Computed values

Formula  Symmetry  Theory  Energy above hull [meV/atom]  Cohesive energy [eV/atom]  States at Fermi level [per eV per atom]  Unenhanced Sommerfeld coefficient [mJ/(mol K²)]  Density [g/cm³]  Formation energy with spin-orbit coupling [eV/atom]
SnSc₅Te₅  C2/m, #12  r2SCAN+rVV10  19  4.67  0.26  6.8  5.46  -1.293
SnAu₂MgLi₄  P-4m2, #115  r2SCAN  11  2.76  0.28  5.20  7.01  -0.505